[r2SCAN+rVV10] tetragonal BaAg2As2 (barium silver arsenide) (I4/mmm): unit cell volume = 231.1 Å³, number of atoms in the cell = 10, volume per atom = 23.11 Å³
[MACE-MPA-0 (machine-learned potential)] rhombohedral rubidium niobate (R3m): unit-cell volume (hexagonal axes, 15 atoms) = 216.5 Å³